First-principles data

PBEsol gives the (001) surface plane of anti-rutile Ti₂N (4.5 Å film) an E_vac − EF of 3.53 eV. r2SCAN predicts that the (100) surface plane of Au₃In₄Sb₂ [Immm] (9.3 Å film) has an E_vac − EF of 4.23 eV. r2SCAN gives the (100) surface plane of YSc [Pmma] (terminated by YSc over YSc) an outward shift δz of outer Y atoms with respect to mid-slab of 0.01 Å and an outward shift δz of outer Sc atoms with respect to mid-slab of -0.10 Å. HSE06 with spin–orbit coupling gives holes in the valence band of Mg₈ZnN₆ [P6₃/mcm] a largest ratio of power factor to scattering time at 300 K of 19 ×10¹⁰ W/(m K² s), a largest ratio of power factor to scattering time at 600 K of 37 ×10¹⁰ W/(m K² s) and a largest ratio of power factor to scattering time at 900 K of 50 ×10¹⁰ W/(m K² s). r2SCAN predicts that CaGa2O4 [Pbcm] has a K0 of 86 GPa. r2SCAN+U predicts that CsNiGaF6 [P312] has a heat of formation of -2.79 eV per atom. r2SCAN predicts that MnRu5Al4 [P4/mmm] has a K0 of 218 GPa. r2SCAN gives Ca₃Sc [Pbcm] a heat of formation of 0.03 eV per atom. r2SCAN+rVV10 gives C₁₆H₁₁NO₂ [P1̄] a number of electrons in occupied 2p states per C atom of 2.7, an occupied C 2p band center relative to the valence band maximum of -4.97 eV, a number of electrons in occupied 1s states per H atom of 0.7, an occupied H 1s band center relative to the valence band maximum of -5.93 eV, a number of electrons in occupied 2p states per O atom of 4.4 and an occupied O 2p band center relative to the valence band maximum of -4.67 eV. r2SCAN gives Cu₃Al [Pmmn] a thermal expansion coefficient along the a axis at 300 K of 14.1 ×10⁻⁶ K⁻¹, an axial thermal expansivity (1/b)(db/dT) at 300 K of 17.2 ×10⁻⁶ K⁻¹ and an αc(300 K) of 11.9 ×10⁻⁶ K⁻¹. PBEsol predicts that Hg₄Ag [I4/m] has a calculated electronic band gap of 0.00 eV. r2SCAN gives MoRhPt [I4mm] a reflectance at 450 nm of 67 %, a reflectance at 550 nm of 70 %, a reflectance at 633 nm of 70 % and a reflectance at 650 nm of 71 %.